{"formula": "monoclinic BaAu4Ge2", "sg": "C2/m, No. 12", "xc": "DFT-r2SCAN", "Ba-site field-gradient asymmetry parameter": 1, "absolute value of the nuclear quadrupole coupling constant of barium [MHz]": 21.3, "highest Ba NQR frequency [MHz]": 12.3, "germanium electric field gradient (V_zz) [×10²¹ V/m²]": 8.18, "Ge-site field-gradient asymmetry parameter": 0.05}
{"formula": "cubic Zn3NF3", "sg": "Pm-3m, No. 221", "xc": "DFT-r2SCAN", "F-site field-gradient asymmetry parameter": 0.00}
{"formula": "tetragonal Hg2GePo4", "sg": "I-4, No. 82", "xc": "r2SCAN+rVV10", "Ge-site field-gradient asymmetry parameter": 0.00, "polonium electric field gradient (V_zz) [×10²¹ V/m²]": 73.6, "Po-site field-gradient asymmetry parameter": 0.35}
{"formula": "rhombohedral LaRuIr2Ga4", "sg": "R-3m, No. 166", "xc": "DFT-r2SCAN", "La-site field-gradient asymmetry parameter": 0.00, "ruthenium electric field gradient (V_zz) [×10²¹ V/m²]": -3.29, "Ru-site field-gradient asymmetry parameter": 0.00}